Computed values

VFe6Ir [P4/mmm] by r2SCAN meta-GGA (remark: doubtful; another spin order may be lower) → net magnetic moment 14.68 μB/formula unit
Li2BaMg2GeTe2 [R-3m] by r²SCAN+rVV10 → net magnetic moment 0.00 μB/formula unit
NaTl2CeI6 [Fm-3m] by r²SCAN+U (remark: the magnetic order is undecided) → net magnetic moment 1.0 μB/formula unit
Rb4As2S5 [Cm] by r²SCANh → net magnetic moment 0.00 μB/formula unit
GaTeBr [Pnnm] by r²SCAN+rVV10 → net magnetic moment 0.00 μB/formula unit
HfZrMn4 [F-43m] by TM (remark: another spin order may be lower) → net magnetic moment 3.02 μB/formula unit
211 MAX phase Cr2AlC by rev-vdW-DF2 (remark: in its own antiferromagnetic order) → net magnetic moment 0.00 μB/formula unit
BiGeRuO7 [P21] by r²SCAN+rVV10 → net magnetic moment 0.00 μB/formula unit